Computed values

Calculations on monoclinic Ti4Sb2O11 [C2/c] with r²SCAN yield a cell volume V of 842.5 Å³ and a number of atoms in the cell of 68. With r2SCAN+D3(BJ), we obtain for rhombohedral ordered Al0.5Ga0.5N [R-3m] a volume of the unit cell (hexagonal axes) of 104.6 Å³ and a number of atoms in the cell of 12. Calculations on cubic ZrNbFe4 [F-43m] with PBEsol yield a unit cell volume (24 atoms) of 316.6 Å³. Calculations on cinnabar-type CdTe with BLYP yield a unit cell volume (6 atoms) of 203.4 Å³. Calculations on Sn2OIF [P21/m] with r²SCAN yield a volume of the conventional unit cell of 466.8 Å³, a number of atoms in the cell of 20 and a volume per atom of 23.34 Å³. Calculations on monoclinic ordered Hg0.8Cd0.2O [C2] with r2SCAN+rVV10 yield a cell volume V (20 atoms) of 315.8 Å³. Calculations on tetragonal YPd4Au8 [I4/mmm] with r²SCAN yield a volume of the conventional unit cell (Z = 2) of 471.1 Å³. Calculations on trigonal SrCaLi2Sn2 [P-3m1] with PET-OMAD-S (machine-learned potential) yield a cell volume V of 156.3 Å³ and a number of formula units Z of 1. Calculations on cubic Sr2TiGeO6 [Fm-3m] with PBE yield a cell volume of 473.2 Å³ and a number of atoms in the cell of 40. With PET-MAD-S 1.6 (machine-learned potential), we obtain for Ag9Zn [Pmmm] a unit cell volume of 171.1 Å³ and a number of atoms in the cell of 10. With r2SCAN+D3(BJ), we obtain for AsSeCl [P21/m] a unit-cell volume (Z = 2) of 147.7 Å³. Calculations on monoclinic ordered Zn0.5Hg0.5Se0.5S0.25Te0.25 [Pm] with rVV10+U yield a cell volume (8 atoms) of 221.0 Å³.